{"formula": "CsRb2RuCl6", "sg": "R-3m", "xc": "r2SCAN+rVV10", "volume magnetization μ0M [T]": 0.033}
{"formula": "C18H22CoN4O16", "sg": "P-1", "xc": "r2SCAN+rVV10", "volume magnetization μ0M [T]": 0.059}
{"formula": "Mn2CrTiTe6", "sg": "R3", "xc": "r2SCAN+rVV10", "volume magnetization μ0M [T]": 0.54, "spin polarisation at the Fermi level [%]": 93}
{"formula": "MgFeCo", "sg": "Imma", "xc": "r2SCAN", "volume magnetization μ0M [T]": 1.17, "spin polarisation at the Fermi level [%]": -45}
{"formula": "MnNiPd6", "sg": "P4/mmm", "xc": "r2SCAN", "volume magnetization μ0M [T]": 0.73}
{"formula": "CrIrSe4", "sg": "P2_1/c", "xc": "r2SCAN", "volume magnetization μ0M [T]": 0.16, "spin polarisation at the Fermi level [%]": 7}
{"formula": "CsSrMnBr5", "sg": "C2/c", "xc": "r2SCAN+U+rVV10", "volume magnetization μ0M [T]": 0.19}
{"formula": "Ca2NiPt4Ga3", "sg": "P-4m2", "xc": "r2SCAN", "volume magnetization μ0M [T]": 0.013, "spin polarisation at the Fermi level [%]": 0.0}
{"formula": "RbK2Cu2Cl6", "sg": "C2/m", "xc": "r2SCAN+rVV10", "volume magnetization μ0M [T]": 0.037, "spin polarisation at the Fermi level [%]": -100}
{"formula": "FeNiSn4", "sg": "P4/mcc", "xc": "r2SCAN", "volume magnetization μ0M [T]": 0.22, "spin polarisation at the Fermi level [%]": 34}
{"formula": "CaEu3V4O12", "sg": "Pm", "xc": "r2SCAN+U", "volume magnetization μ0M [T]": 0.34, "spin polarisation at the Fermi level [%]": 31}
{"formula": "Rb2KPuF6", "sg": "C2/m", "xc": "r2SCAN", "volume magnetization μ0M [T]": 0.28}
{"formula": "LiCu2UCl8", "sg": "P-1", "xc": "r2SCAN+U", "volume magnetization μ0M [T]": 0.039}
{"formula": "vanadium disulfide (VS2)", "sg": "I-4m2", "xc": "r2SCAN", "volume magnetization μ0M [T]": 0.21, "spin polarisation at the Fermi level [%]": 100}
{"formula": "Gd2Ni12P7", "sg": "P-6", "xc": "r2SCAN", "volume magnetization μ0M [T]": 0.001, "spin polarisation at the Fermi level [%]": 0.0}
{"formula": "Ba2CaAuO6", "sg": "Fm-3m", "xc": "r2SCAN", "volume magnetization μ0M [T]": 0.078, "spin polarisation at the Fermi level [%]": -100}